{"compound": "tetragonal Cu2Bi2LaO4Se2", "space_group": "#139", "method": "r²SCAN+rVV10", "elastic stiffness constant C11 [GPa]": 148, "elastic stiffness constant C12 [GPa]": 72.3, "elastic stiffness constant C13 [GPa]": 39.5, "elastic stiffness constant C33 [GPa]": 86.0, "elastic stiffness constant C44 [GPa]": 29.6, "elastic stiffness constant C66 [GPa]": 56.7}
{"compound": "Mn3CoPt12", "space_group": "P4/mmm", "method": "r2SCAN", "elastic stiffness constant C11 [GPa]": 317, "elastic stiffness constant C12 [GPa]": 192, "elastic stiffness constant C13 [GPa]": 187, "elastic stiffness constant C33 [GPa]": 320, "elastic stiffness constant C44 [GPa]": 113, "elastic stiffness constant C66 [GPa]": 117}
{"compound": "monoclinic RhHo2Ge2", "space_group": "#12", "method": "r2SCAN", "elastic stiffness constant C44 [GPa]": 58.7, "elastic stiffness constant C55 [GPa]": 61.4, "elastic stiffness constant C66 [GPa]": 60.1, "elastic stiffness constant C15 [GPa]": -1.3, "elastic stiffness constant C25 [GPa]": 10.5, "elastic stiffness constant C35 [GPa]": 10.1}
{"compound": "monoclinic Cu6BaTe6S", "space_group": "#3", "method": "r2SCAN", "elastic stiffness constant C11 [GPa]": 84.5, "elastic stiffness constant C12 [GPa]": 38.6, "elastic stiffness constant C13 [GPa]": 41.6, "elastic stiffness constant C22 [GPa]": 83.1, "elastic stiffness constant C23 [GPa]": 39.2, "elastic stiffness constant C33 [GPa]": 83.0}